DFT results

We ran r2SCAN on cubic uranium beryllide (Fm-3c) and found that its interband ε2 (3 eV) is 16 and its interband ε2 (5 eV) is 11.
We ran DD-RSH-CAM with spin-orbit coupling on RaPo (Fm-3m) and found that its calculated band gap is 1.83 eV.
We ran HSE06 on hexagonal CaZnGa (P6_3/mmc) and found that its calculated band gap is 0.00 eV.
When monoclinic In2AlPAs2 (Pm) (-1% uniaxial strain parallel to [001]) is calculated with MACE-MPA-0 (machine-learned potential), the volume is 26.2 Å³/atom.
We ran r2SCAN on cubic LiCu3HfTe4 (P-43m) and found that its net magnetic moment is 0.00 μB/atom.
We ran r2SCAN+rVV10 on monoclinic C6H4BrNO2Pb (C2/c) and found that its field gradient Vzz (Br) is 11.5 ×10²¹ V/m², its field gradient's asymmetry (Br) is 0.98, its quadrupole coupling size (Br) is 85.5 MHz and its highest NQR line (Br) is 49.1 MHz.
When orthorhombic Na2Mg2RuH8 (Pbam) is calculated with r2SCAN, the formation energy is -0.39 eV/atom.
When monoclinic Ca2LaRuO6 (Pc) is calculated with r2SCAN, the field gradient Vzz (La) is -12.9 ×10²¹ V/m², the field gradient's asymmetry (La) is 0.31, the quadrupole coupling size (La) is 64.2 MHz, the highest NQR line (La) is 13.6 MHz, the field gradient Vzz (Ru) is -1.71 ×10²¹ V/m² and the field gradient's asymmetry (Ru) is 0.56.
When tetragonal FePd5P (P4/mmm) is calculated with r2SCAN, the states at the Fermi level is 0.26 per eV per atom.
We ran r2SCAN on trigonal B5C2N5 (P3m1) and found that its volume is 5.9 Å³/atom.
When orthorhombic Mg2Ge3 (Pnnm) is calculated with optB88-vdW, the calculated band gap is 0.00 eV.
When orthorhombic CuNiPdO4 (Imma) is calculated with r2SCAN+U, the volume is 10.6 Å³/atom.
When Mn3NiAl4 (P4/mmm) is calculated with r2SCAN + spin-orbit coupling, the spin magnetisation is 0.33 T.
We ran r2SCAN on monoclinic CaCuSi2 (P2_1/m) and found that its bulk modulus is 85 GPa.
We ran r2SCAN on orthorhombic CuAlTeS (I2_12_12_1) and found that its mean longitudinal polar phonon is 43 meV.
When orthorhombic HfTiBi (Pnma) is calculated with r2SCAN, the net magnetic moment is 0.00 μB/atom.